MoCo4Al3 (space group P4/mmm)
functional: DFT-HSE06
wavenumber of the lowest-lying optical phonon at the Brillouin zone centre (negative if imaginary): 183.0 cm-1

Co6Al5Si (space group Cmmm)
functional: DFT-r2SCAN
maximum on-site magnetic moment: 0.68 Bohr magnetons
saturation magnetization: 0.00 T
absolute spin polarisation at the Fermi level: 0.00 %
E(lowest non-FM order) − E(FM): -23 meV per magnetic atom

BaY2Se3 (space group P-3m1)
functional: r²SCAN+rVV10
Im ε_inter at ħω = 3 eV: 0.85
Im ε_inter at ħω = 5 eV: 6.1

LiCu3MnTe4 (space group P-43m)
functional: DFT-r2SCAN
saturation magnetization: 0.16 T
spin polarization P at the Fermi energy: 58 %

NaNi4Zn8 (space group I4/mmm), (100) surface, no spin
functional: DFT-r2SCAN
surface energy per unit area: 1.23 J/m²

C10H15N5O6PbS2 (space group P-1)
functional: r²SCAN+rVV10
formation energy: -0.44 eV/atom

C12H20BPSi (space group P21)
functional: r²SCAN+rVV10
effective hole mass parallel to b: 2.5 m₀
hole effective mass at 5° from the c axis: 3.9 m₀
hole effective mass at 5 degrees from the direction perpendicular to the bc plane: 15 m₀

Engel's salt (KMgH9C2O10)
functional: DD-RSH-CAM
calculated largest eigenvalue gap in the neighborhood of the Fermi level: 10.19 eV
calculated HOMO-LUMO gap: 10.19 eV

BiGa2AlSe6 (space group C2/c), at 300 kelvin
functional: r²SCAN+rVV10
κ-weighted median phonon group velocity for transport along the most conductive direction: 0.89 km s⁻¹
κ-weighted median phonon lifetime for transport along the most conductive direction: 9.2 ps

WxTa1−xS2 (x = 0.25) (space group R3m), random-alloy phase
functional: r²SCAN+rVV10
formation energy: -1.13 eV/atom

alpha-SrSi2
functional: DFT-r2SCAN
L* value: 77
a* coordinate in CIELAB color space: 0.00
b* value: 0.00
chroma in the CIE L*a*b* colour space: 0.00

orthorhombic perovskite SrHfO3 (space group Pnma)
functional: G0W0@r²SCAN
calculated difference between the direct and fundamental G0W0 band gaps without excitonic effects: 0.04 eV

AgRhMo2O8 (space group P-3m1)
functional: DFT-r2SCAN
me* in the ab plane: 1.9 m₀

K2RhO3 (space group P63/mcm)
functional: DFT-r2SCAN
effective hole mass along the crystallographic c axis: 2.6 m₀

YAgCr2O8 (space group I-4)
functional: r²SCAN with spin–orbit coupling
remark: The undoped crystal's own electrons and holes change the coefficient by 10 μV/K or more up to 10¹⁸ per cm³ at 900 K, and the second set's often at heavier doping and lower temperature too. Those values hang on the gap, and on giving electrons and holes the same relaxation time. r2SCAN usually makes a gap too narrow. HSE06 gives these bands a gap of 2.37 eV; The holes are so heavy that they may hop rather than move in bands, which the calculation assumes
undoped electrical conductivity over relaxation time at 900 K: 0.0035 ×10¹⁸ per Ω m s

CsTaSBr4 (space group C2)
functional: DFT-r2SCAN
formation energy: -1.39 eV/atom

CdZn2Se3 (space group P31m), (10-10) face, slab thickness = 12.2 Å
functional: DFT-HSE06
CBM depth below vacuum: 3.76 eV

ZrRhZn4 (space group F-43m)
functional: DFT-r2SCAN
Zr-site Vzz: 0.00 ×10²¹ V/m²
Rh-site Vzz: 0.00 ×10²¹ V/m²
Zn-site Vzz: -0.62 ×10²¹ V/m²
asymmetry parameter η of the Zn EFG tensor: 0.00
Zn NQCC (absolute value): 1.83 MHz
highest NQR transition frequency for Zn: 0.549 MHz

RuPt2Al3 (space group P4/mmm)
functional: vdW-DF3-opt1
mean atomic volume: 14.1 A^3/atom

TiS2/ML arsenene contact
functional: r²SCAN+rVV10
work of adhesion W_adh for rigid separation: 0.251 J/m²
vertical separation dz at the interface: 3.34 Å
contact work function: 5.99 eV
shift of the vacuum level caused by the 2D overlayer: -0.440 eV

CoVO4 (space group C2/m)
functional: r²SCAN+U
electron occupation of the 3d subshell per cobalt atom: 7.1
barycentre of the filled part of the Co 3d band referenced to the valence band edge Ev: -2.28 eV
electron occupation of the 3d subshell per vanadium atom: 2.9
barycentre of the filled part of the V 3d band referenced to the valence band edge Ev: -3.79 eV
electron occupation of the 2p subshell per oxygen atom: 4.8
barycentre of the filled part of the O 2p band referenced to the valence band edge Ev: -3.23 eV

Ho2ZrS5 (space group Pnma)
functional: DFT-r2SCAN
Pugh's ductility index (B/G): 1.88
P-wave velocity VP: 5.14 km s⁻¹
shear sound velocity: 2.87 km s⁻¹
average sound velocity: 3.20 km s⁻¹
T_Debye: 350 K
lower limit of lattice thermal conductivity: 0.82 W/(m·K)

BiCu2O2(PO4) (space group Pnma), at 300 K
functional: DFT-r2SCAN
phonon frequency below which 50% of the heat is carried for a grain size of 100 nm: 81 cm-1
phonon frequency below which 90% of the heat is carried for a grain size of 100 nm: 349 cm-1

NaLiZnF4 (space group Cmcm)
functional: r²SCAN with spin–orbit coupling
band gap Eg including spin-orbit coupling (r2SCAN): 5.66 eV